Simulation summary

Ti3N4 [P63/m], interstitial He by DFT (r2SCAN) => change in total cell magnetisation on addition of one helium atom 0.00 μ_B